Computed values

[r2SCAN] ordered Sr0.5Ca0.5Pd (No. 38): g(E_F) = 0.29 per eV per atom
[r2SCAN] Rh3Zn2Sn (P-3m1): Drude plasma energy ħΩ_p = 4.53 eV, Fermi-surface rms average of v_F = 6.71 ×10⁵ m/s, bulk resistivity × electron mean free path = 19.8 ×10⁻¹⁶ Ω m², minimum plasma energy ħω_p = 3.69 eV, maximum plasma frequency = 4.90 eV, ρλ product along the best axis = 17.5 ×10⁻¹⁶ Ω m²
[r2SCAN+rVV10] KBa4Sb3O (No. 140), at 300 K: lattice thermal conductivity κ_L in the a direction = 1.3 W/(m·K), b-axis lattice thermal conductivity = 1.3 W/(m·K), lattice thermal conductivity along the c axis = 1.5 W/(m·K)
[r2SCAN] copper(III) fluoride (CuF3) (No. 167), +1.2% biaxial strain in the (10-10) plane: lowest zone-center optical phonon frequency (negative if imaginary) = 90.93 1/cm
[r2SCAN] LaPt3B (No. 74): lanthanum 5d density of states at the Fermi energy per eV per lanthanum atom = 0.69, lanthanum 4f density of states at the Fermi energy per eV per lanthanum atom = 0.070, platinum 5d density of states at the Fermi energy per eV per platinum atom = 0.31, boron 2p density of states at the Fermi energy per eV per boron atom = 0.56
[r2SCAN] Ta3NbGe2C2 (P3m1): imaginary part of the interband dielectric function at 3 eV = 19, imaginary part of the interband dielectric function at 5 eV = 11
[r2SCAN] LaAuZn2Ge (No. 44): mean imaginary part of the interband dielectric function from 800 to 2500 nm = 22
[r2SCAN] LiLaGeO4 (No. 60): convex hull distance ΔE_hull = 1 meV per atom, cohesive energy per atom = 5.66 eV per atom, density = 5.44 g/cm3
[r2SCAN] LaOs2Al2B (P4/mmm): average Bader volume of La = 21.5 Å3, average Bader volume of Os = 24.4 Å3, average Bader volume of Al = 11.2 Å3, average Bader volume of B = 8.5 Å3
[r2SCAN] Ti2TaGe (No. 123): second-order elastic constant C11 = 180 GPa, second-order elastic constant C12 = 163 GPa, second-order elastic constant C13 = 103 GPa, second-order elastic constant C33 = 254 GPa, second-order elastic constant C44 = 89.6 GPa, second-order elastic constant C66 = 59.9 GPa
[PET-OMAD-S (machine-learned potential)] gallium tantalate (GaTaO4) (No. 109): lowest zone-center optical phonon frequency (negative if imaginary) = 73.97 1/cm, lattice thermal conductivity (κ_xx + κ_yy + κ_zz)/3 at 300 K = 7.436 W/(m·K), lattice thermal conductivity perpendicular to the c axis at 300 K = 7.030 W/(m·K), lattice thermal conductivity κ_L along c at 300 K = 8.249 W/(m·K), mean κ_lat of the monoisotopic crystal at T = 300 K = 7.450 W/(m·K)
[r2SCAN+rVV10 with HSE06 band edges] rhombohedral RbLaO2(10-14) grown on tetragonal LaOF(100), fit 2: VBM of RbLaO2 relative to LaOF = 0.307 eV, CBM of RbLaO2 relative to LaOF = -1.34 eV
[r2SCAN+rVV10] (100)-oriented ordered HgTe0.25S0.75 surface (No. 31): surface energy σ = 0.25 J m⁻²
[r2SCAN] silicon boron oxynitride glass (B/(Si+B) = 0.1, N/(N+O) = 0.85) (remark: a learned potential made the glass): low-frequency dielectric constant = 7.765
[r2SCAN+U+rVV10] Pb2MnSnBr8 (No. 10): splitting between the top valence band and the next same-spin band = 0.29 eV
[r2SCAN+rVV10] HfAs2O6F2 (P-3m1) (remark: doubtful: it includes the strain energy of another functional's geometry): formation enthalpy = -2.28 eV per atom
[r2SCAN] Rb2K3TeO6 (C2/m): V_zz(Rb) = 12.5 ×10²¹ V/m², Rb quadrupolar asymmetry parameter η_Q = 0.11, abs(C_Q) for Rb = 40.3 MHz, frequency of the uppermost Rb NQR line = 20.2 MHz, V_zz(Te) = -1.69 ×10²¹ V/m², Te quadrupolar asymmetry parameter η_Q = 0.36
[r2SCAN] Cs2LiAlH6 (No. 164): r2SCAN band gap before spin-orbit correction = 3.29 eV
[r2SCAN+U] LaScNpO6 (No. 163): number of electrons in occupied 5d states per La atom = 1.0, occupied La 5d band center relative to the valence band maximum = -2.66 eV, number of electrons in occupied 4f states per La atom = 0.2, occupied La 4f band center relative to the valence band maximum = -1.69 eV, number of electrons in occupied 3d states per Sc atom = 1.1, occupied Sc 3d band center relative to the valence band maximum = -2.47 eV
[r2SCAN] Ba2ZnHfO5 (No. 74): shear modulus of elasticity = 67 GPa, modulus of elasticity = 171 GPa
[r2SCAN] SrUO2(SeO3)2 (No. 2): second-order elastic constant C44 = 18.9 GPa, second-order elastic constant C55 = 34.5 GPa, second-order elastic constant C66 = 19.1 GPa, second-order elastic constant C14 = 1.3 GPa, second-order elastic constant C15 = 11.9 GPa, second-order elastic constant C16 = -5.2 GPa
[r2SCAN+D3(BJ)-ATM+SOC] Cu3BS4 (No. 121): atomic volume = 15.5 Å3/atom
[r2SCAN] LaMgAuIn (No. 216): volume-normalized absorption cross section of a small nanosphere in water (400–700 nm) = 21 μm²/μm³, volume-normalized absorption cross section of a small nanosphere in water (700–1350 nm) = 3.8 μm²/μm³
[rev-vdW-DF2] ordered MoSe0.5S1.5 (No. 6), free-standing 2D crystal, 1 layer (remark: doubtful): surface ionization energy = 6.17 eV
[r2SCAN] HfCoAs2 (No. 129): Drude plasma energy ħΩ_p = 4.82 eV, Fermi-surface rms average of v_F = 6.73 ×10⁵ m/s, bulk resistivity × electron mean free path = 15.5 ×10⁻¹⁶ Ω m², minimum plasma energy ħω_p = 3.48 eV, maximum plasma frequency = 5.37 eV, ρλ product along the best axis = 12.9 ×10⁻¹⁶ Ω m²
[r2SCAN] NiIrSn4 (No. 123): volume-normalized absorption cross section of a small nanosphere in water (400–700 nm) = 15 μm²/μm³, volume-normalized absorption cross section of a small nanosphere in water (700–1350 nm) = 6.0 μm²/μm³
[r2SCAN+rVV10] LiSb4Te7 (P-3m1): formation enthalpy = -0.24 eV per atom
[MS-B86bl] Ag2Au3Zn (No. 123): formation enthalpy = -0.13 eV per atom
[r2SCAN] GaB2P3 (No. 44): theoretical direct band gap = 1.063 eV
[SG4] TiRhAg (C2/c): formation enthalpy = -0.33 eV per atom
[r2SCAN+rVV10 with HSE06 band edges] Sc2GeTe4 (No. 12), Sc-site vacancy (V_Sc), in the growth that favours it most (remark: further charges may be stable): E_form (E_F at midgap) = 0.11 eV
[r2SCAN+U and HSE06] FeCrTeO6 (P42nm) (remark: signs depend on the cell's orientation): piezo constant e15 = 0.23 C/m², piezo constant e31 = 0.25 C/m², piezo constant e33 = -0.27 C/m²